Computed values

Task: estimate the r2SCAN+rVV10 result for C12H11NO2 (P-1).
Answer: electron effective mass m* 7.30 m_e

Q: What does r2SCAN give for Tl2ZrW3O12 (thallium zirconium tungsten oxide) (C2)?
A: The electron effective mass m* is 2.80 m_e.